First-principles data

With PET-OMat-S (machine-learned potential), we obtain for monoclinic Co2Pt5Ni3 (C2/m) a volume of the unit cell (Z = 2) of 267.4 Å³.

With LDA, we obtain for MgI2 (P4/mmm) a conventional cell volume (Z = 1) of 145.8 Å³ and a volume per atom of 48.60 Å³.